We ran HSE on Ru2GeAl (space group P4/mmm, No. 123) and found that its min. optical phonon freq. at Γ (imag. as negative) is 89.96 1/cm. We ran r²SCAN + spin-orbit coupling on electrons in GaScO3 (space group C2/c, No. 15) and found that its 600 K Seebeck coefficient when doped to 1e+18 carriers per cubic centimeter is -513 μV K⁻¹, its 600 K Seebeck coefficient when doped to 1e+19 carriers per cubic centimeter is -318 μV K⁻¹, its 600 K Seebeck coefficient when doped to 1e+20 carriers per cubic centimeter is -147 μV K⁻¹ and its 600 K Seebeck coefficient when doped to 1e+21 carriers per cubic centimeter is -81 μV K⁻¹.